Q: What does an optimally tuned hybrid (PBE-based, with a spin-orbit correction) give for AcWN3 (P41)?
A: The calculated excess of the least direct gap over the band gap, by the optimally tuned hybrid is 0.56 eV.